Pd2InF8 in C2/m by r2SCAN+rVV10 → formation energy from the elements -1.88 eV atom⁻¹
MnFe6Co in R-3m by DFT-r2SCAN → average atomic basin volume of manganese from Bader analysis 11.5 Å³, average atomic basin volume of iron from Bader analysis 12.0 Å³, average atomic basin volume of cobalt from Bader analysis 12.3 Å³
Cr₂Rh₃ in I4/mmm, No. 139 by DFT-r2SCAN → modulus of elasticity in shear 118 GPa, Young's modulus (Y) 296 GPa
FePaMoO6 in P-31c by r2SCAN+U → in-plane (ab) electron effective mass 1.1 m₀, effective electron mass in the c direction 1.8 m₀
Bi₂FeTiO₆ in C2/c, No. 15 by DFT-HSE06 → maximum absolute site-projected moment within Fe spheres 3.46 μ_B
Sr₂MgPt₂Sn₃ in Cm, No. 8 by DFT-r2SCAN → average imaginary part of the interband relative permittivity (800–2500 nm) 30
Ba₂MgPt₃Ga₄ in P4̄m2, No. 115 by DFT-r2SCAN → L* value 81, color coordinate a* -5, CIELAB b* (+ yellow, − blue) 6, chroma (C*ab) 8
KAuTe₂ in P4/mbm, No. 127 by r2SCAN+rVV10 → energy separation between the two highest valence bands 0.12 eV
YHf₂N₂(011) surface in Immm, No. 71 by DFT-r2SCAN → γ_surf 1.98 J/m^2
BaLaF₅ in C2/c, No. 15 by DFT-r2SCAN → unit-cell edge length a 4.532 Å, cell parameter along the b axis 16.77 Å, c 6.095 Å
Bi(0001)/cubic perovskite-structured SrMoO₃(110) stack by r2SCAN+rVV10 → work of separation W_sep 0.66 J/m^2, Wad (capped at 2γ_metal) 0.62 J/m^2, vertical distance across the interface 2.06 Å
LaMgPt₂Ga in I4̄m2, No. 119 by DFT-r2SCAN → magnitude of the Mg quadrupole coupling constant 0.579 MHz, highest zero-field quadrupole resonance frequency of the Mg nuclei 0.174 MHz, gallium electric field gradient (Vzz) -1.37 ×10²¹ V/m², η of the EFG at Ga 0.00, magnitude of the Ga quadrupole coupling constant 5.66 MHz, highest zero-field quadrupole resonance frequency of the Ga nuclei 2.83 MHz
BaGa₃Al₄ in P4/mmm, No. 123 by DFT-r2SCAN → B0 61 GPa
K₃Eu(PO₄)₂ in P2₁/m, No. 11 by DFT-r2SCAN → ΔE_hull 0.0 meV/atom, cohesive energy per atom 5.14 eV atom⁻¹, density ρ 3.84 g/cm3
LaMgZn₁₀ in Pmmm, No. 47 by DFT-r2SCAN (remark: metallic, and in good metals electrons carry most of the heat) → Pugh's ductility index (B/G) 1.88, vl 4.49 km s⁻¹, shear-wave speed cs 2.50 km s⁻¹, Debye velocity 2.79 km s⁻¹, Debye characteristic temperature 323 K, theoretical minimum κL 0.80 W m-1 K-1
Cs₄SiI₃(100) surface in I4̄3m, No. 217 by DFT-r2SCAN → surface ionization energy 2.60 eV